{"compound": "intermetallic AuGaBi3", "space_group": "Ima2", "method": "r2SCAN+rVV10", "energy above hull [meV/atom]": 133, "cohesive energy [eV/atom]": 2.85, "states at Fermi level [per eV per atom]": 0.29, "unenhanced Sommerfeld coefficient [mJ/(mol K²)]": 3.40, "density [g/cm³]": 10.65, "formation energy with spin-orbit coupling [eV/atom]": 0.057}